Crystal  Symmetry  Functional  Remark  Magnetic moment [μB per formula unit]
monoclinic FePd4Ni4  C2/m  EV93  another spin order may be lower  7.13